{"compound": "WICl3", "space_group": "C2/c", "method": "r2SCAN+U+rVV10", "energy above the convex hull [meV per atom]": 117, "mass density [g/cm³]": 4.87}
{"compound": "MgFe2SnO6", "space_group": "R3", "method": "r2SCAN+U", "energy above the convex hull [meV per atom]": 36, "mass density [g/cm³]": 5.44, "SOC-corrected formation energy [eV per atom]": -2.029}
{"compound": "C3H4KN7O", "space_group": "P21", "method": "r2SCAN+rVV10", "energy above the convex hull [meV per atom]": 187, "cohesive energy [eV per atom]": 4.62, "mass density [g/cm³]": 1.90}
{"compound": "Rb3SbCl6", "space_group": "P21/c", "method": "r2SCAN+rVV10", "energy above the convex hull [meV per atom]": 22, "cohesive energy [eV per atom]": 3.15, "mass density [g/cm³]": 2.96, "SOC-corrected formation energy [eV per atom]": -1.832}
{"compound": "PdSrO3", "space_group": "C2221", "method": "r2SCAN meta-GGA", "energy above the convex hull [meV per atom]": 9, "cohesive energy [eV per atom]": 4.50, "mass density [g/cm³]": 6.19}
{"compound": "MnC6N2H4Br2", "space_group": "P21", "method": "r2SCAN+rVV10", "energy above the convex hull [meV per atom]": 248, "cohesive energy [eV per atom]": 4.95, "mass density [g/cm³]": 2.42}
{"compound": "LiBe2AsH2", "space_group": "P21/m", "method": "r2SCAN meta-GGA", "energy above the convex hull [meV per atom]": 2, "cohesive energy [eV per atom]": 3.12, "mass density [g/cm³]": 2.25}
{"compound": "FrK2VO4", "space_group": "I-42m", "method": "r2SCAN+U", "energy above the convex hull [meV per atom]": 17, "mass density [g/cm³]": 4.22, "SOC-corrected formation energy [eV per atom]": -2.269}
{"compound": "AlNaK2P2", "space_group": "Ibam", "method": "r2SCAN+rVV10", "energy above the convex hull [meV per atom]": 0.0, "cohesive energy [eV per atom]": 3.01, "mass density [g/cm³]": 2.13, "experimental value": "AlNaK2P2 (phase not stated): density 2.1 g/cm³ (orthorhombic, X-ray density)"}
{"compound": "RbBe2BO3F2", "space_group": "R32", "method": "r2SCAN meta-GGA", "energy above the convex hull [meV per atom]": 0.0, "cohesive energy [eV per atom]": 5.80, "mass density [g/cm³]": 2.96}
{"compound": "Pu3K2O6", "space_group": "C2/m", "method": "r2SCAN+U", "energy above the convex hull [meV per atom]": 52, "mass density [g/cm³]": 7.24}
{"compound": "C14H32Cl8Fe2N4O6", "space_group": "P-1", "method": "r2SCAN+rVV10", "energy above the convex hull [meV per atom]": 143, "cohesive energy [eV per atom]": 4.16, "mass density [g/cm³]": 1.84}
{"compound": "CsKPdS2", "space_group": "Imm2", "method": "r2SCAN+rVV10", "energy above the convex hull [meV per atom]": 31, "cohesive energy [eV per atom]": 3.52, "mass density [g/cm³]": 4.29}
{"compound": "Na2RaAs4", "space_group": "C2/c", "method": "r2SCAN+rVV10", "energy above the convex hull [meV per atom]": 58, "cohesive energy [eV per atom]": 2.93, "mass density [g/cm³]": 5.03, "SOC-corrected formation energy [eV per atom]": -0.624}
{"compound": "SnPaAc2N5", "space_group": "Cmc21", "method": "r2SCAN meta-GGA", "energy above the convex hull [meV per atom]": 0.0, "cohesive energy [eV per atom]": 5.72, "mass density [g/cm³]": 9.68, "SOC-corrected formation energy [eV per atom]": -1.215}
{"compound": "CePbBr6", "space_group": "R-3", "method": "r2SCAN+rVV10", "energy above the convex hull [meV per atom]": 27, "cohesive energy [eV per atom]": 3.51, "mass density [g/cm³]": 4.98, "SOC-corrected formation energy [eV per atom]": -1.432}